Calculated properties

GaAl4PAs4 [R3m, rhombohedral]
functional: r2SCAN
lattice parameter along the a axis: 3.984 Å
c: 48.77 Å
volumetric mass density: 3.777 g/cc
mean nearest-neighbour (NN) spacing: 2.429 Å
shortest Al–neighbor distance in the first coordination shell: 2.375 Å
longest Al bond length in the first coordination shell: 2.458 Å

Fe2Mn [C2/m, monoclinic], +3% uniaxial strain along [010]
functional: PBEsol
lattice parameter along the a axis: 7.613 Å
cell length b: 3.548 Å
c: 2.426 Å
volumetric mass density: 8.815 g/cc
mean nearest-neighbour (NN) spacing: 2.416 Å
shortest Mn–neighbor distance in the first coordination shell: 2.416 Å